r2SCAN gives Mg4CuIn (C2/c, monoclinic) a root-mean-square Fermi velocity of 8.44 10⁵ m/s, a plasma frequency along a of 5.80 eV, a plasma frequency along b of 4.96 eV and a plasma frequency along c of 5.52 eV.
r2SCAN predicts that HfTeH2 (R3m) (remark: without LO-TO splitting) has a highest zone-center phonon frequency of 1275 cm-1.
r2SCAN gives Ca3Pd7Zn2 (R-3m, rhombohedral) a states at the Fermi level per eV per atom of its element (Ca 3d) of 0.21, a states at the Fermi level per eV per atom of its element (Pd 4d) of 0.21 and a states at the Fermi level per eV per atom of its element (Zn 3d) of 0.007.
PBEsol predicts that Ni2CuAl (Pmmm) has a lowest optical phonon at the zone centre (negative if imaginary) of 177.2 cm⁻¹, an electron-phonon coupling constant λ of 0.130 and an electrons' mean free path at 300 K of 22.15 nm.